Calculated properties

Compound & Symmetry & Theory & Remark & Net magnetic moment [μB per formula unit] \\
\hline
MgIn2GeN4 & I-42m & r²SCAN+rVV10 & - & 0.00 \\
Sr2(CO3)(SO3) & Pm & r²SCAN & - & 0.00 \\
tetragonal NdNi2Sb2 & I4/mmm & r²SCAN & 4f moments left out & 0.00 \\
nickel palladium silicide (NiPdSi$_{2}$) & Pmc2$_{1}$, no. 26 & r²SCAN & - & 0.00 \\
lanthanum chromium cobalt oxide (La$_{2}$CrCoO$_{6}$) & R-3, no. 148 & PBEsol+U & - & 7.0 \\
H$_{12}$O$_{20}$K$_{3}$LiS$_{4}$ & Pc, no. 7 & r²SCAN+rVV10 & - & 0.00 \\
GeSiSe$_{3}$ & C2/m, no. 12 & r²SCAN+rVV10 & - & 0.00 \\
nickel tellurite & P6$_{3}$, no. 173 & r²SCAN+U & - & 0.00 \\
ScMgAg intermetallic & P-62m, no. 189 & r²SCAN & - & 0.00 \\
terbium yttrium ruthenium oxide (Tb$_{3}$Y$_{2}$Ru$_{2}$O$_{12}$) & C2/m, no. 12 & HISS & another spin order may be lower & 21.00 \\
half-Heusler NiTmSb & - & WC & doubtful: the run may have ended in a false, metastable or unconverged electronic or spin state; other calculations of this phase find no net moment & 1.72 \\
β-lithium arsenate & - & r²SCAN & - & 0.00 \\